First-principles data

crystal, symmetry, system, functional, calculated Eg [eV], observed
VAtO5, "Cc, monoclinic", -, r2SCAN+rVV10, 1.73, -
Cu2Co2PtNi, P4/mmm, -, r2SCAN+rVV10, 0.00, -
molybdenum ditelluride (MoTe2), "P-6m2, hexagonal", -, HSE06, 1.27, "MoTe2 (2H): band gap 1.0 eV (bulk, approximate value)"
ordered Sc0.5Al0.25Ga0.25N, "Pm, monoclinic", at 10 GPa, PBEsol, 1.54, -
La2PTe, "P4/mmm, tetragonal", on the lattice of La2AsTe, WC, 0.00, -
Ba2CdNpO6, "P21/c, monoclinic", -, r2SCAN+U, 2.64, -
TaNb2S6, Cm, -, optPBE-vdW, 0.00, -
Ti3W2Ru, "P4/mmm, tetragonal", -, TPSS, 0.00, -
Rb2NaAgTiSe4, "C222, orthorhombic", at 2 GPa, HSE06, 2.24, -
InBiSe2, "R3m, rhombohedral", +0.5% uniaxial strain along [1-100], HSE06, 0.61, -
Na3TeH, "Pm-3m, cubic", -, HSE06, 3.56, -
CdZnGe2As4, I-4, -, HSE06, 0.71, -